First-principles data

When holes in Na4MgSi2Se6 (C2) is calculated with HSE06 + spin-orbit coupling, the maximum PF/τ at room temperature is 11 ×10¹⁰ W/(m K² s), the maximum PF/τ at 600 K is 18 ×10¹⁰ W/(m K² s) and the maximum PF/τ at 900 K is 20 ×10¹⁰ W/(m K² s). When conduction electrons in C8H4O4Sn (C2) is calculated with r2SCAN + spin-orbit coupling, the maximum PF/τ at room temperature is 7.4 ×10¹⁰ W/(m K² s), the maximum PF/τ at 600 K is 12 ×10¹⁰ W/(m K² s) and the maximum PF/τ at 900 K is 14 ×10¹⁰ W/(m K² s).